Computed values

Mg3La3Pt2Ag in P-62m by HSE03 → electronic density of states near the Fermi level (within about 0.2 eV) 0.612 states/eV per atom
Li3NdBi2 in P-3m1 by r2SCAN → real part of the dielectric function at 633 nm 8.3, imaginary part of the dielectric constant at a wavelength of 633 nm 15
Ti2VSn in Ama2 by r2SCAN → largest on-site spin moment (sphere-integrated) 1.81 μB, energy change from the most favourable altermagnetic order to the most favourable competing order -114 meV per magnetic atom
C18H16N4O2 in P-1 by r2SCAN+D3(BJ) (remark: doubtful) → average electron effective mass 5.13 mₑ
Hf2MoAl in P4/mmm by r2SCAN → absorption cross section per unit volume of a small sphere in water from 400 to 700 nm 8.7 μm²/μm³, absorption cross section per unit volume of a small sphere in water from 700 to 1350 nm 5.2 μm²/μm³
InScN2 in P-3m1, on the lattice of GaScN2 by r2SCAN → average electron effective mass 0.26 mₑ
GeV2S4 in C2/m by r2SCAN → electric field gradient Vzz at Ge 0.70 ×10²¹ V/m², η of the EFG at Ge 0.88, modulus of the germanium nuclear quadrupole coupling e²Qq/h 3.33 MHz, max. NQR freq. (Ge) 0.518 MHz, electric field gradient Vzz at V 2.49 ×10²¹ V/m², η of the EFG at V 0.36
a-LaHfZrOx (La:Hf:Zr = 64:30:6) by r2SCAN+rVV10 (remark: a learned potential made the glass; this method failed its lab check; its conductivities tend to be low) → thermal conductivity (Allen-Feldman, 600 K) 0.852 W/(m K)